* HfTi2Si2 (P4/mbm): r2SCAN stiffness matrix element C11 338 GPa, stiffness matrix element C12 60.6 GPa, stiffness matrix element C13 89.2 GPa, stiffness matrix element C33 206 GPa, stiffness matrix element C44 116 GPa, stiffness matrix element C66 98.1 GPa
* Cd3TeO5 (P2_1): r2SCAN+rVV10 atomic volume 13.9 Å^3/atom
* brownmillerite In2Sr2O5, p-type conduction: HSE06 with spin–orbit coupling S at carrier concentration 1e+18 cm⁻³ and T = 600 K 590 uV/K, S at carrier concentration 1e+19 cm⁻³ and T = 600 K 391 uV/K, S at carrier concentration 1e+20 cm⁻³ and T = 600 K 194 uV/K, S at carrier concentration 1e+21 cm⁻³ and T = 600 K 34 uV/K
* PF5 (P63/mmc): r2SCAN+rVV10 m_e* in the ab plane 0.68 m₀, electron effective mass along the c axis 0.69 m₀
* W3TiTl2O12 (C2): r2SCAN shifted to the HSE06 gap direct absorption onset at α = 1 μm⁻¹ 4.30 eV, calculated excess of the optical onset over the energy gap 0.07 eV, direct absorption onset at α = 10 μm⁻¹ 4.52 eV, direct absorption coefficient at 589 nm 0.00 per μm, ideal solar conversion efficiency of a 0.5 micron thick PV cell without phonon-assisted absorption 0.0 %
* ordered GeSe0.75S0.25 (P-1): HSE06 with spin–orbit coupling undoped electrical conductivity over relaxation time at 900 K 0.0022 ×10¹⁸ per Ω m s
* BiPbAsS5 (P-1): r2SCAN electron band mass 1.14 m₀
* Sc4NiPd2 (R-3m): r2SCAN ε″ (interband, 3 eV) 8.8, ε″ (interband, 5 eV) 7.5